DFT results

According to r²SCAN, rhombohedral Al3GaSc4 (R-3m) has a principal component of the electric field gradient at the gallium site of -0.23 ×10²¹ V/m², a quadrupole asymmetry parameter for gallium of 0.00, an unsigned quadrupole coupling constant (QCC) of Ga of 0.944 MHz and a highest pure quadrupole resonance frequency of gallium of 0.472 MHz.
At the r²SCAN level, TiAlB4 (Immm) shows a first-neighbor distance r(B–B) of 1.72 Å, a NN Al–B separation of 2.38 Å and a NN Ti–B separation of 2.38 Å.
At the r²SCAN level, tetragonal CaSrB4C4 (P4/nbm) shows a formation energy from the elements of -0.45 eV per atom.
According to r²SCAN with HSE06 band edges, Ca on Sn's site in rutile SnO2 (P42/mnm) has a ZPL energy for electron capture by the -1 charge state of 1.34 eV, a mean energy of the phonons coupled to electron capture by a center of charge -1 of 52 meV and a classical electron capture barrier ΔEb (initial charge -1) of 0.02 eV.
At the r²SCAN+rVV10 level, amorphous Zr50Bi25W25 oxide (remark: a learned potential made the glass) shows a site-averaged Bi Born charge of 4.27 e, a site-averaged O Born charge of -2.42 e, a site-averaged W Born charge of 5.85 e and a site-averaged Zr Born charge of 5.25 e.
At the r²SCAN+U level, tetragonal Ni16ZnMg7O32 (I-42m) shows a B0 of 170 GPa.
According to r²SCAN, orthorhombic Ni3Nb2S8 (Pbam) has a frequency of the strongest IR mode of 337 1/cm, an intensity of the strongest IR band of 535 km/mol, a ΣI_IR of 1557 km/mol and a highest longitudinal-optic (LO) polar mode frequency of 425 1/cm.
According to r²SCAN, tetragonal FeTa5 (P4/mmm) has a DOS(EF) (with SOC) of 0.88 per eV per atom and a spin-orbit-corrected cohesive energy E_coh of 7.04 eV per atom.
At the r²SCAN+U level, triclinic W2NiMgO8 (P1) (T = 600 K) shows a κ_lat of 2.7 W/mK, a lattice thermal conductivity κ_pure of isotopically pure material of 2.7 W/mK, a phonon thermal conductivity κph in grains of size 100 nm of 2.2 W/mK, a thermal diffusivity α (lattice only) of 0.81 mm²/s, a CV/V of 3.33 MJ/(m³ K) and a heat-capacity-weighted anharmonic linewidth (% of frequency) of 4.2.
According to r²SCAN+rVV10, rhombohedral NbTa3S8 (R-3m) has a DOS(EF) (with SOC) of 0.52 per eV per atom and a spin-orbit-corrected cohesive energy E_coh of 5.74 eV per atom.
At the r²SCAN level, tetragonal Al2Pd9Y (P4/mmm) shows an unscreened free-electron (Drude) plasma energy of 3.85 eV, a smallest principal Drude plasma energy ħω_p of 3.15 eV, an absorptance averaged over the solar spectrum in the opaque limit of 41 %, a light transmittance τv of a 10 nm layer of 19 %, a width of the hyperbolic region of 0.00 eV and an avg. Im ε_inter for λ from 800 to 2500 nm of 36.
At the r²SCAN+rVV10 level, triclinic C26H18Cl6N2O2 (P-1) shows an E_hull of 297 meV per atom, an atomization energy per atom of 5.02 eV per atom and a calculated density of 1.60 g/cm^3.
At the r²SCAN level, the InAlAs2(110)–Ti3Ir interface shows an interfacial energy per unit area (γ_int) of 0.09 J/m².
At the GGA-PBEsol level, trigonal Ti2NbTaC2 (P3m1) (remark: without LO-TO splitting) shows a highest phonon wavenumber at q = 0 (without LO–TO splitting) of 642 1/cm.
In experiments on unstrained PtO2 (α, P-3m1), the highest zone-centre phonon is 560 cm⁻¹ (Eg, highest of Raman-active modes only, Raman scattering). At the rev-vdW-DF2 level, alpha-PtO2 (P63mc) (-1% (0001) biaxial strain) (remark: without LO-TO splitting) shows a highest phonon wavenumber at q = 0 (without LO–TO splitting) of 587 1/cm.
At the r²SCAN+rVV10 level, a hexagonal C(0001)/cubic TaN(100) junction, coincidence cell 2 shows a work of separation (WoS) of 0.628 J/m², a d_min (film–substrate) of 2.96 Å and a work function of C minus that of TaN of 1.11 eV.
According to SevenNet-l3i5+D3(BJ) (machine-learned potential), rhombohedral K3TeO3F3 (R3) (-3% (0001) biaxial strain) has an E(ε) − E(0) of 6.402 meV per atom and a mean in-plane stress σ∥ (positive = tensile) of -1.970 GPa.
At the HSE level, a chemically disordered alloy of Cu2ZnSn0.375Ge0.625S4 (I-4) shows a computed Eg^SOC of 1.63 eV and a computed band gap bowing parameter of 0.19 eV.
According to r²SCAN, cubic GaAuCuTi (F-43m) has a titanium 3d density of states at the Fermi energy per eV per titanium atom of 1.09, a copper 3d density of states at the Fermi energy per eV per copper atom of 0.089, a gold 5d density of states at the Fermi energy per eV per gold atom of 0.14, a gallium 4s density of states at the Fermi energy per eV per gallium atom of 0.030 and a gallium 4p density of states at the Fermi energy per eV per gallium atom of 0.34.
According to r²SCAN, triclinic C7H3OClF2 (P-1) has an Eg (r2SCAN, no SOC) of 3.00 eV.
According to r²SCAN, rhombohedral Al5As2P3 (R3m) (-0.75% (0001) biaxial strain) has a lattice parameter a of 3.900 Å, a unit cell dimension c of 48.31 Å, a calculated density of 2.956 g/cm^3, an average distance from each atom to its closest neighbor of 2.387 Å, a d_min(Al–first shell) of 2.372 Å and a longest Al bond length in the first coordination shell of 2.453 Å.
According to GGA-PBEsol, double perovskite WCa3O6 (-1.2% (100) biaxial strain) has an E(ε) − E(0) of 2.782 meV per atom and a mean in-plane stress σ∥ (positive = tensile) of -2.963 GPa.
At the GGA-PBEsol level, the cubic Ag2YLa (110) surface (Fm-3m) (film thickness 13.0 Å) shows an E_surf of 0.95 J/m².
According to r²SCAN+rVV10 and r²SCAN, VOF3 (P21/c) has a frequency of the strongest IR mode of 502 1/cm, an intensity of the strongest IR band of 389 km/mol, a ΣI_IR of 1614 km/mol and a highest longitudinal-optic (LO) polar mode frequency of 1148 1/cm.
According to r²SCAN+rVV10, monoclinic GaBa2GeN (P21/m) has a shear modulus of 25.9 GPa, an elastic modulus of 65.5 GPa, a Poisson's ratio ν of 0.26, a calculated density of 5.39 g/cm^3, a bulk modulus (K) of 45.3 GPa and an elastic anisotropy (universal index) of 0.47.
According to r²SCAN + SOC, cubic GaCo4CuS8 (F-43m) (remark: The undoped crystal's own electrons and holes change the coefficient by 10 μV/K or more up to 10¹⁸ per cm³ at 600 K and up to 10²⁰ at 900 K, and the second set's often at heavier doping and lower temperature too. Those values, of which some even have their sign reversed, hang on the gap, and on giving electrons and holes the same relaxation time. r2SCAN usually makes a gap too narrow. HSE06 gives these bands a gap of 1.56 eV) has an intrinsic conductivity per unit relaxation time (σ/τ) at T = 600 K of 0.0084 ×10¹⁸ per Ω m s and an intrinsic conductivity per unit relaxation time (σ/τ) at T = 900 K of 0.23 ×10¹⁸ per Ω m s.
According to r²SCAN, Ba2Rh3 (Cmce) has an absorptive part of the interband relative permittivity at 0.5 eV of 60, an absorptive part of the interband relative permittivity at 0.75 eV of 47, an absorptive part of the interband relative permittivity at 1 eV of 33, an absorptive part of the interband relative permittivity at 1.25 eV of 21, an absorptive part of the interband relative permittivity at 1.5 eV of 17 and an absorptive part of the interband relative permittivity at 2 eV of 16.
According to r²SCAN, rhombohedral TaCaN2 (R-3m) has a single-crystal elastic constant C11 of 438 GPa, a single-crystal elastic constant C12 of 100 GPa, a single-crystal elastic constant C13 of 111 GPa, a single-crystal elastic constant C33 of 411 GPa, a single-crystal elastic constant C44 of 154 GPa and a single-crystal elastic constant C14 of 23.5 GPa.
At the r²SCAN level, SrGe2O5 (P-1) (at 600 K) shows a lattice thermal conductivity along the a axis within a single 100 nm grain of 2.2 W/mK, a κL along b in a single 100 nm grain of 2.4 W/mK and a lattice thermal conductivity along the c axis within a single 100 nm grain of 2.5 W/mK.
At the r²SCAN level, Pt9Zn2In (P4/mmm) shows a platinum 5d density of states at the Fermi energy per eV per platinum atom of 0.84, a zinc 3d density of states at the Fermi energy per eV per zinc atom of 0.016, an indium 5s density of states at the Fermi energy per eV per indium atom of 0.18 and an indium 5p density of states at the Fermi energy per eV per indium atom of 0.12.
At the HSE level, monoclinic Ag4AuCu (C2/m) shows a min. optical phonon freq. at Γ (imag. as negative) of 56.47 1/cm.
At the r²SCAN shifted to the HSE06 gap level, tetragonal PdTl2LiF6 (I4/mmm) shows a computed energy difference ΔE (absorption onset minus band gap) of 0.23 eV, a direct absorption edge (α = 10 μm⁻¹) of 2.85 eV, an absorption coefficient at 589 nm from direct transitions of 0.00 per μm and an ideal PCE at 0.5 μm absorber thickness (direct transitions only) of 11.5 %.